First-principles data

crystal & symmetry & method & result \\
\hline
CsRb$_2$AgF$_6$ & P2$_1$/c & r²SCAN & cohesive energy 3.34 eV per atom; calculated density 4.20 g/cc \\
cerium carbodiimide (Ce$_2$(CN$_2$)$_3$) & C2/m & r²SCAN & cohesive energy 6.26 eV per atom; calculated density 4.16 g/cc \\
Cs$_3$RbNp$_2$Te$_6$ & C2/m & r²SCAN+rVV10 & cohesive energy 3.58 eV per atom; calculated density 5.57 g/cc; formation enthalpy with spin-orbit coupling -1.239 eV per atom \\
Ca$_5$Ge$_2$Sb$_2$ & Cmce & r²SCAN+rVV10 & cohesive energy 3.69 eV per atom; calculated density 3.81 g/cc; formation enthalpy with spin-orbit coupling -0.942 eV per atom \\